Calculated properties

Formula; Space group; Case; Functional; Remark; Result
Fe4 Si2 Y1; Pnnm; -; PBEsol; -; average volume per atom 13.0 Å3/atom
ReBr5; P-1; -; r²SCAN+rVV10; -; density of states at the Fermi energy 0.49 per eV per atom
C15 TaCo2; Fd-3m; -; r2SCAN; -; E_form -0.10 eV/atom
Ge1 Se1; P6₃/mmc; ε_biax = +1.2% in the (101̄0) plane; PBEsol; -; "average DOS within approximately ±0.2 eV of the Fermi level 0.255 states/eV per atom; average band velocity magnitude at EF 5.153 10⁵ m/s; E_strained − E_unstrained 1.842 meV per atom; average in-plane stress (tensile positive) 1.245 GPa"
(112̄1)-oriented Mn2 Rh1 Ti3 surface; P3̄m1; -; r2SCAN; -; surface energy γ 2.24 J/m2
Rh1 Sb2 Sc6; P6̄2m; -; r2SCAN; -; "fractional change in magnetic moment per fractional change in volume 0.58; bulk modulus (K) 80.4 GPa"
Rb4TlLa3S8; R-3m; -; r²SCAN+rVV10; -; "number of electrons in occupied 4f states per La atom 0.2; lanthanum 4f band centre (filled states only, valence band top at zero) -0.52 eV; number of electrons in occupied 3p states per S atom 4.9; sulfur 3p band centre (filled states only, valence band top at zero) -0.93 eV"
As2 B3 Sb1; I4̄m2; P = 10 GPa; PBEsol; -; average volume per atom 14.0 Å3/atom
(201)-oriented B2 Fe1 V2 surface; P4/mbm; -; r2SCAN; -; surface energy γ 3.29 J/m2
VSb2; I4/mcm; -; r2SCAN; -; "elastic shear modulus 36 GPa; elastic modulus (E) 91 GPa"
Na2 Ni1 O2; Cmc2₁; at T = 300 K; r²SCAN+U; -; "median velocity of phonons carrying heat along the worst-conducting direction 2.3 km/s; median relaxation time τ of the heat carriers in the most thermally resistive direction 3.2 ps"
O4 Sn2 Ti1; P4₂/mbc; Na dopant on a Sn site, 1 of 8 replaced; HSE06; -; substitutional energy -0.27 eV
Cs2 Hg3 S8 Sn2; P1̄; CB electrons; HSE06 + SOC; -; "maximum S²σ/τ at room temperature 2.4 ×10¹⁰ W/(m K² s); maximum S²σ/τ at 600 K 6.7 ×10¹⁰ W/(m K² s); maximum S²σ/τ at 900 K 12 ×10¹⁰ W/(m K² s)"
ZnSnF4; P-1; electrons; r²SCAN + SOC; -; "thermoelectric power (TEP) at room temperature with doping of 1e+18 per cubic centimetre -453 μV/K; thermoelectric power (TEP) at room temperature with doping of 1e+19 per cubic centimetre -258 μV/K; thermoelectric power (TEP) at room temperature with doping of 1e+20 per cubic centimetre -94 μV/K; thermoelectric power (TEP) at room temperature with doping of 1e+21 per cubic centimetre -32 μV/K"
Br6 Cr1 In2 Tl1; P2₁/c; -; r²SCAN+U+rVV10; -; "EFG Vzz (Tl) -6.49 ×10²¹ V/m²; EFG asymmetry (Tl) 0.64; EFG Vzz (In) 1.58 ×10²¹ V/m²; EFG asymmetry (In) 0.21; In quadrupolar coupling magnitude 29.4 MHz; highest In NQR frequency 4.89 MHz"
As1 La4 Sb2 Se1; P2/m; -; r²SCAN+rVV10; -; "C44 54.5 GPa; C55 54.7 GPa; C66 38.3 GPa; C15 -21.0 GPa; C25 20.2 GPa; C35 -0.6 GPa"
Al1 La6 Sn1; P4/mmm; -; r2SCAN; -; E_form -0.39 eV/atom
Ru1 Tl1 V6; Pm3̄; double counting: fixed, bands: r2scan, kelvin: 600; r²SCAN+DMFT at 600 K with a fixed double counting; -; share of the density of states projected onto magnetic ions at the poorer gap edge in dynamical mean-field theory (0 if there is no gap or a wide band sets it) 0.00 %
Ca6 Po1 Se5; C2/m; -; r²SCAN+rVV10; -; "Ca–Se nearest-neighbor distance 2.89 Å; Ca–Po nearest-neighbor distance 3.12 Å"
Mo1 Si2 Zr2; P4/mbm; [110], [001] shear strain component = +3.6%; PBEsol; -; "average DOS within approximately ±0.2 eV of the Fermi level 0.363 states/eV per atom; E_strained − E_unstrained 9.540 meV per atom; tangential stress 5.038 GPa"
Gd1 Pu1 Se2; R3̄m; -; r²SCAN+rVV10; -; "Gd–Se nearest-neighbor distance 2.89 Å; Pu–Se nearest-neighbor distance 2.94 Å"
La3RhCu2In3; P-62m; -; r2SCAN; -; "partial DOS of La 5d states at EF per eV and La atom 1.11; partial DOS of La 4f states at EF per eV and La atom 0.12; partial DOS of Rh 4d states at EF per eV and Rh atom 0.63; partial DOS of Cu 3d states at EF per eV and Cu atom 0.085; partial DOS of In 5s states at EF per eV and In atom 0.028; partial DOS of In 5p states at EF per eV and In atom 0.69"
Ba3ZnOs2O9; P63/mmc; -; r2SCAN; -; "number of electrons in occupied 5p states per Ba atom 5.9; barium 5p band centre (filled states only, valence band top at zero) -11.78 eV; number of electrons in occupied 3d states per Zn atom 9.9; zinc 3d band centre (filled states only, valence band top at zero) -5.71 eV; number of electrons in occupied 5d states per Os atom 5.3; osmium 5d band centre (filled states only, valence band top at zero) -4.60 eV"
O2 Pd1; P3̄m1; -; LDA; doubtful: it relaxed to a cell whose proportions differ from the given one's by over 8%; "elastic stiffness constant C13 36.74 GPa; elastic stiffness constant C33 49.91 GPa; elastic stiffness constant C44 23.30 GPa; νH 0.241"
B12 Zr1; Fm3̄m; -; r2SCAN; -; "average QTAIM atomic volume of Zr 11.9 Å³; average QTAIM atomic volume of B 7.4 Å³"
TiRu6Ga5; Cmmm; -; r2SCAN; -; "absorption cross section per unit volume of a small sphere in water from 400 to 700 nm 11 μm²/μm³; absorption cross section per unit volume of a small sphere in water from 700 to 1350 nm 9.8 μm²/μm³"
Ca2MnPuO6; R-3; -; r²SCAN+U; -; "Mn–O nearest-neighbor distance 1.93 Å; Pu–O nearest-neighbor distance 2.18 Å; Ca–O nearest-neighbor distance 2.34 Å"
cubic YH₂(111)/cubic CdTe(111)B interface, lattice match 2; -; -; r²SCAN+rVV10 with HSE06 band edges; this method failed a lab check: a barrier's change between two metals on one substrate; "n-SBH 0.403 eV; p-SBH 0.888 eV"
BaSr2Ca3; P4/mmm; +2% biaxial strain in the (100) plane; PBEsol; -; theoretical bandgap 0.00 eV
As1 Te3 Zr3; P2₁/m; -; r²SCAN+rVV10; -; bulk modulus B 61 GPa
Hf4Co2Bi5; P2/m; -; r²SCAN+rVV10; -; "average QTAIM charge of Hf 1.41 e; average QTAIM charge of Co -1.32 e; average QTAIM charge of Bi -0.60 e"
Mg(VO)2(PO4)2; C2; -; r²SCAN+U; -; Curie-Weiss temperature θCW 2.5 K